Simulation summary

At the DFT-HSE06 level, Cu2Sc2Sr3O5Te2 [I4/mmm] shows a volume of the conventional unit cell (28 atoms) of 485.9 Å³ and a volume per atom of 17.35 Å³.

According to DFT-r2SCAN, SnCoF6 [R-3] has a volume of the conventional unit cell (hexagonal axes, 24 atoms) of 320.0 Å³.

At the DFT-r2SCAN level, CmAuAl4Ge2 [R-3m] shows a volume of the conventional unit cell (hexagonal axes, 24 atoms) of 481.7 Å³.

According to SevenNet-0 (machine-learned potential), WHfN2 [P-6m2] has a volume of the conventional unit cell (4 atoms) of 42.59 Å³.

According to optB86b-vdW, PbHSeBr [C2/m] has a volume of the conventional unit cell (16 atoms) of 408.0 Å³ and a volume per atom of 25.50 Å³.

At the DFT-PBEsol level, NiSi [Pmmn] shows a volume of the conventional unit cell (Z = 2) of 45.23 Å³.

At the DFT-r2SCAN level, ZrHfB8 [Amm2] shows a volume of the conventional unit cell of 175.4 Å³, a number of formula units Z of 2 and a volume per atom of 8.770 Å³.

According to PBE+D3(BJ), WSeS [C2/m] has a volume of the conventional unit cell (24 atoms) of 449.3 Å³ and a volume per atom of 18.72 Å³.

At the DFT-PBEsol level, In4GeSb2S [Fmm2] shows a volume of the conventional unit cell (32 atoms) of 992.5 Å³.

According to MS1, Cu3TaTi2 [P2/m] has a volume of the conventional unit cell of 85.37 Å³, a number of atoms in the cell of 6 and a volume per atom of 14.23 Å³.

According to rev-vdW-DF2, PtTiZrSe6 [R3] has a volume of the conventional unit cell (hexagonal axes, Z = 3) of 620.4 Å³.

According to DFT-r2SCAN, beta-CuCNS [P63mc] has a volume of the conventional unit cell of 135.7 Å³ and a number of atoms in the cell of 8.

According to r²SCAN+U, CuO [P21/c] has a volume of the conventional unit cell of 317.1 Å³ and a number of formula units Z of 16.

According to AM05, NaCl-type CdTe has a volume of the conventional unit cell (Z = 4) of 218.5 Å³.

According to DFT-PBE, BePtSi [Pnma] has a volume of the conventional unit cell (12 atoms) of 161.2 Å³.

According to r²SCAN+U, FeRbF4 [Pmmn] has a volume of the conventional unit cell (Z = 4) of 366.7 Å³ and a volume per atom of 15.28 Å³.

According to r²SCAN+D4, InCdBa2 [Fm-3m] has a volume of the conventional unit cell of 606.4 Å³ and a number of atoms in the cell of 16.

According to r²SCAN+rVV10, GaBa11Sb9 [Iba2] has a volume of the conventional unit cell (84 atoms) of 3267 Å³ and a volume per atom of 38.89 Å³.

According to TM, antiperovskite AlSc3C has a volume of the conventional unit cell of 90.57 Å³ and a number of formula units Z of 1.

At the DFT-r2SCAN level, Co4Fe3V [R-3m] shows a volume of the conventional unit cell (hexagonal axes, Z = 3) of 278.2 Å³.

At the DFT-PBEsol level, Mn2P [P-62m] shows a volume of the conventional unit cell (Z = 3) of 99.54 Å³.

According to DFT-PBEsol, Co5Fe3 [Amm2] has a volume of the conventional unit cell of 171.3 Å³ and a number of atoms in the cell of 16.

At the r²SCAN+U level, Mn3HgO7 [R-3] shows a volume of the conventional unit cell (hexagonal axes, 66 atoms) of 805.9 Å³.

According to PET-MAD-S 1.6 (machine-learned potential), PbGe10C3 [Imm2] has a volume of the conventional unit cell (Z = 2) of 538.3 Å³.